Cs<sub>3</sub>La<sub>2</sub>NpTe<sub>6</sub> in C2/m, no. 12 by r2SCAN+rVV10 → local magnetic moment on Np 3.86 μB
Co<sub>2</sub>Ni<sub>2</sub>Pt<sub>3</sub> in C2/m, no. 12 by r²SCAN → local magnetic moment on Co 2.15 μB, local magnetic moment on Ni 0.87 μB
Na<sub>3</sub>InCr<sub>2</sub>O<sub>6</sub> in C2/m, no. 12 by r2SCAN+U → local magnetic moment on Cr 2.50 μB
Ti<sub>2</sub>Fe<sub>3</sub> in I4/mmm, no. 139 by r²SCAN → local magnetic moment on Ti -0.74 μB
monoclinic NaAg2IrCl8 in P2/m by r2SCAN+rVV10 → local magnetic moment on Ag 0.26 μB, local magnetic moment on Ir 0.38 μB
CsPuHCl6 in P1 by r2SCAN+U → local magnetic moment on Pu 3.82 μB
ScFeAl in Imma by r²SCAN → local magnetic moment on Sc -0.37 μB, local magnetic moment on Fe 2.45 μB, local magnetic moment on Al -0.05 μB
Sr<sub>4</sub>Mn<sub>3</sub>Ge<sub>3</sub>O<sub>15</sub> in P6<sub>3</sub>/m, no. 176 by r²SCAN → local magnetic moment on Mn 3.08 μB
Ni6ZnAl in P4/mmm by r²SCAN → local magnetic moment on Al -0.03 μB
InV2O5 in Cmcm by r²SCAN → local magnetic moment on V 1.14 μB
CsUPo<sub>2</sub> in P6<sub>3</sub>/mmc, no. 194 by r2SCAN+rVV10 → local magnetic moment on U 2.89 μB, local magnetic moment on Po -0.05 μB
C<sub>20</sub>H<sub>40</sub>Cl<sub>2</sub>CoN<sub>8</sub>O<sub>6</sub> in P-1, no. 2 by r2SCAN+rVV10 → local magnetic moment on Co 2.60 μB